DFT results

Compound & Symmetry & System & Method & Wire grid polariser extinction ratio (ER) at 193 nm [dB] & Transmittance of the wire-grid polarizer at 193 nm [%] \\
\hline
AlSiCN & P3m1 & gap: HSE06, wavelength: 193, period: 100, width: 30, height: 150 & Meep, on r2SCAN+U with the gap of HSE06 & 18.1 & 4 \\